Calculated properties

Task: estimate the r2SCAN with spin–orbit coupling result for hole-type charge carriers in ZnN2H6Se4 [#4] (remark: The undoped crystal's own electrons and holes change the coefficient by 10 μV/K or more up to 10¹⁸ per cm³ at 900 K, and the second set's often at heavier doping and lower temperature too. Those values hang on the gap, and on giving electrons and holes the same relaxation time. r2SCAN usually makes a gap too narrow. HSE06 gives these bands a gap of 1.80 eV).
Answer: Seebeck coefficient S at T = 300 K and doping concentration 1e+18 cm⁻³ 613 μV/K, Seebeck coefficient S at T = 300 K and doping concentration 1e+19 cm⁻³ 416 μV/K, Seebeck coefficient S at T = 300 K and doping concentration 1e+20 cm⁻³ 231 μV/K and Seebeck coefficient S at T = 300 K and doping concentration 1e+21 cm⁻³ 88 μV/K

Q: What does HSE06 with spin–orbit coupling give for hole-type charge carriers in Cs3BAs2 [#15]?
A: The Seebeck coefficient S at T = 300 K and doping concentration 1e+18 cm⁻³ is 685 μV/K, the Seebeck coefficient S at T = 300 K and doping concentration 1e+19 cm⁻³ is 487 μV/K, the Seebeck coefficient S at T = 300 K and doping concentration 1e+20 cm⁻³ is 291 μV/K and the Seebeck coefficient S at T = 300 K and doping concentration 1e+21 cm⁻³ is 104 μV/K.

Task: estimate the HSE06 with spin–orbit coupling result for hole-type charge carriers in c-sodium thioantimonate.
Answer: Seebeck coefficient S at T = 300 K and doping concentration 1e+18 cm⁻³ 611 μV/K, Seebeck coefficient S at T = 300 K and doping concentration 1e+19 cm⁻³ 414 μV/K, Seebeck coefficient S at T = 300 K and doping concentration 1e+20 cm⁻³ 227 μV/K and Seebeck coefficient S at T = 300 K and doping concentration 1e+21 cm⁻³ 83 μV/K

Q: What does HSE06 give for conduction electrons in NdKTe2 [#166]?
A: The Seebeck coefficient S at T = 300 K and doping concentration 1e+18 cm⁻³ is -521 μV/K, the Seebeck coefficient S at T = 300 K and doping concentration 1e+19 cm⁻³ is -325 μV/K, the Seebeck coefficient S at T = 300 K and doping concentration 1e+20 cm⁻³ is -145 μV/K and the Seebeck coefficient S at T = 300 K and doping concentration 1e+21 cm⁻³ is -41 μV/K.

Task: estimate the HSE06 with spin–orbit coupling result for conduction electrons in SnCu4Mg [#216].
Answer: Seebeck coefficient S at T = 300 K and doping concentration 1e+18 cm⁻³ 6 μV/K, Seebeck coefficient S at T = 300 K and doping concentration 1e+19 cm⁻³ 6 μV/K, Seebeck coefficient S at T = 300 K and doping concentration 1e+20 cm⁻³ 6 μV/K and Seebeck coefficient S at T = 300 K and doping concentration 1e+21 cm⁻³ 3 μV/K

Q: What does HSE06 with spin–orbit coupling give for hole-type charge carriers in Ba5As2OS [#36]?
A: The Seebeck coefficient S at T = 300 K and doping concentration 1e+18 cm⁻³ is 414 μV/K, the Seebeck coefficient S at T = 300 K and doping concentration 1e+19 cm⁻³ is 223 μV/K, the Seebeck coefficient S at T = 300 K and doping concentration 1e+20 cm⁻³ is 76 μV/K and the Seebeck coefficient S at T = 300 K and doping concentration 1e+21 cm⁻³ is 18 μV/K.

Task: estimate the r2SCAN with spin–orbit coupling result for hole-type charge carriers in C14H6AgN7O3 [#8].
Answer: Seebeck coefficient S at T = 300 K and doping concentration 1e+18 cm⁻³ 689 μV/K, Seebeck coefficient S at T = 300 K and doping concentration 1e+19 cm⁻³ 490 μV/K, Seebeck coefficient S at T = 300 K and doping concentration 1e+20 cm⁻³ 290 μV/K and Seebeck coefficient S at T = 300 K and doping concentration 1e+21 cm⁻³ 74 μV/K

Task: estimate the r2SCAN with spin–orbit coupling result for conduction electrons in YP5 (yttrium pentaphosphide) [#11] (remark: The undoped crystal's own electrons and holes change the coefficient by 10 μV/K or more up to 10¹⁹ per cm³ at 600 K and up to 10¹⁹ at 900 K, and the second set's often at heavier doping and lower temperature too. Those values hang on the gap, and on giving electrons and holes the same relaxation time. r2SCAN usually makes a gap too narrow. HSE06 gives these bands a gap of 0.70 eV).
Answer: Seebeck coefficient S at T = 300 K and doping concentration 1e+18 cm⁻³ -430 μV/K, Seebeck coefficient S at T = 300 K and doping concentration 1e+19 cm⁻³ -236 μV/K and Seebeck coefficient S at T = 300 K and doping concentration 1e+20 cm⁻³ -74 μV/K

Task: estimate the r2SCAN with spin–orbit coupling result for hole-type charge carriers in MoLa2O6 [#142].
Answer: Seebeck coefficient S at T = 300 K and doping concentration 1e+18 cm⁻³ 757 μV/K, Seebeck coefficient S at T = 300 K and doping concentration 1e+19 cm⁻³ 559 μV/K, Seebeck coefficient S at T = 300 K and doping concentration 1e+20 cm⁻³ 361 μV/K and Seebeck coefficient S at T = 300 K and doping concentration 1e+21 cm⁻³ 168 μV/K

Task: estimate the HSE06 with spin–orbit coupling result for conduction electrons in SnGeP2O8 [#12].
Answer: Seebeck coefficient S at T = 300 K and doping concentration 1e+18 cm⁻³ -469 μV/K, Seebeck coefficient S at T = 300 K and doping concentration 1e+19 cm⁻³ -283 μV/K, Seebeck coefficient S at T = 300 K and doping concentration 1e+20 cm⁻³ -162 μV/K and Seebeck coefficient S at T = 300 K and doping concentration 1e+21 cm⁻³ -93 μV/K

Q: What does HSE06 with spin–orbit coupling give for holes in Li3AlN2 [Ia-3]?
A: The Seebeck coefficient S at T = 300 K and doping concentration 1e+18 cm⁻³ is 743 μV/K, the Seebeck coefficient S at T = 300 K and doping concentration 1e+19 cm⁻³ is 545 μV/K, the Seebeck coefficient S at T = 300 K and doping concentration 1e+20 cm⁻³ is 347 μV/K and the Seebeck coefficient S at T = 300 K and doping concentration 1e+21 cm⁻³ is 153 μV/K.

Q: What does HSE06 with spin–orbit coupling give for conduction electrons in stannite-type SnHgCu2Te4?
A: The Seebeck coefficient S at T = 300 K and doping concentration 1e+18 cm⁻³ is -324 μV/K, the Seebeck coefficient S at T = 300 K and doping concentration 1e+19 cm⁻³ is -151 μV/K and the Seebeck coefficient S at T = 300 K and doping concentration 1e+20 cm⁻³ is -45 μV/K.